First-principles data

r2SCAN gives Y3Cu4Zn4 (Immm) a first-neighbor distance r(Cu–Zn) of 2.51 angstrom and a first-neighbor distance r(Y–Cu) of 2.93 angstrom. r2SCAN predicts that Lu4PdGa12 (Im-3m) has a N(EF) of 0.16 per eV per atom.